First-principles data

Sr11P10 (Immm)
functional: r²SCAN with spin–orbit coupling
r2SCAN+SOC band gap: 0.46 eV

orthorhombic BiCsF4 (No. 63)
functional: r²SCAN with spin–orbit coupling
r2SCAN+SOC band gap: 2.94 eV

monoclinic LiRb2BS3 (No. 5)
functional: r²SCAN with spin–orbit coupling
r2SCAN+SOC band gap: 3.38 eV

tetragonal ULi4S5 (No. 87)
functional: r²SCAN with spin–orbit coupling
r2SCAN+SOC band gap: 0.93 eV

orthorhombic Sn2In2CuAgS8 (No. 44)
functional: r²SCAN with spin–orbit coupling
r2SCAN+SOC band gap: 0.75 eV

CaAlSiH (P3m1)
functional: r²SCAN with spin–orbit coupling
r2SCAN+SOC band gap: 0.64 eV

tetragonal Ca2RbCs2Cl7 (No. 139)
functional: r²SCAN with spin–orbit coupling
r2SCAN+SOC band gap: 5.86 eV

Y2Se3 (C2/c)
functional: r²SCAN with spin–orbit coupling
r2SCAN+SOC band gap: 1.57 eV

Rb3MoO3F3 (R3)
functional: r²SCAN with spin–orbit coupling
r2SCAN+SOC band gap: 4.42 eV

monoclinic Pb2TiO9As2 (No. 14)
functional: r²SCAN with spin–orbit coupling
r2SCAN+SOC band gap: 2.88 eV

Rb2KAu3Bi2 (R-3m)
functional: r²SCAN with spin–orbit coupling
r2SCAN+SOC band gap: 0.97 eV

monoclinic UHgTl2S4 (No. 10)
functional: r²SCAN with spin–orbit coupling
r2SCAN+SOC band gap: 0.30 eV

monoclinic C12H14O6 (No. 14)
functional: r²SCAN with spin–orbit coupling
r2SCAN+SOC band gap: 2.40 eV

monoclinic PbCaSiO5 (No. 15)
functional: r²SCAN with spin–orbit coupling
r2SCAN+SOC band gap: 2.41 eV

monoclinic HfSrSiO5 (No. 15)
functional: r²SCAN with spin–orbit coupling
r2SCAN+SOC band gap: 5.31 eV

monoclinic RhTlO2 (No. 11)
functional: r²SCAN with spin–orbit coupling
r2SCAN+SOC band gap: 0.13 eV

rhombohedral AlNaSbH (No. 166)
functional: r²SCAN with spin–orbit coupling
r2SCAN+SOC band gap: 1.74 eV

monoclinic NbNa2OF5 (No. 8)
functional: r²SCAN with spin–orbit coupling
r2SCAN+SOC band gap: 4.99 eV

monoclinic Ti6Rb2O13 (No. 12)
functional: r²SCAN with spin–orbit coupling
r2SCAN+SOC band gap: 3.15 eV

triclinic C17H15NO5 (No. 2)
functional: r²SCAN with spin–orbit coupling
r2SCAN+SOC band gap: 2.66 eV

triclinic C32H22Cd2N6O14 (No. 2)
functional: r²SCAN with spin–orbit coupling
r2SCAN+SOC band gap: 2.32 eV

orthorhombic NbInO4 (No. 30)
functional: r²SCAN with spin–orbit coupling
r2SCAN+SOC band gap: 3.80 eV

orthorhombic KCs2F3 (No. 71)
functional: r²SCAN with spin–orbit coupling
r2SCAN+SOC band gap: 6.23 eV

monoclinic La2CaB10O19 (No. 5)
functional: r²SCAN with spin–orbit coupling
r2SCAN+SOC band gap: 5.32 eV
observed: band gap = 8.3 eV

tetragonal Zn2Tl2KF7 (No. 139)
functional: r²SCAN with spin–orbit coupling
r2SCAN+SOC band gap: 4.10 eV

monoclinic Tl2K3Br5 (No. 12)
functional: r²SCAN with spin–orbit coupling
r2SCAN+SOC band gap: 3.68 eV

orthorhombic Li7H5O (No. 63)
functional: r²SCAN with spin–orbit coupling
r2SCAN+SOC band gap: 4.20 eV

orthorhombic CuC6N2H4SCl (No. 46)
functional: r²SCAN with spin–orbit coupling
r2SCAN+SOC band gap: 0.79 eV

triclinic C8H5BF3IO4 (No. 2)
functional: r²SCAN with spin–orbit coupling
r2SCAN+SOC band gap: 3.50 eV

trigonal KCs2Br3 (No. 164)
functional: r²SCAN with spin–orbit coupling
r2SCAN+SOC band gap: 4.81 eV

cubic Zn4P6ON12 (No. 217)
functional: r²SCAN with spin–orbit coupling
r2SCAN+SOC band gap: 3.52 eV

monoclinic TlGeF5 (No. 15)
functional: r²SCAN with spin–orbit coupling
r2SCAN+SOC band gap: 4.81 eV